Calculated properties

Crystal  Symmetry  Functional  Result
SrMgSn  Pnma  HSE06 with spin-orbit coupling  band gap by HSE06 with spin-orbit coupling 0.00 eV; inversion energy by HSE06 (negative if inverted) 1.22 eV; topological band gap by HSE06 0.00 eV
SnPdEu  Pnma  PBEsol with Hubbard-I f levels  computed gap in the Hubbard-I limit, where it is zero or a 4f level sets it 0.0 eV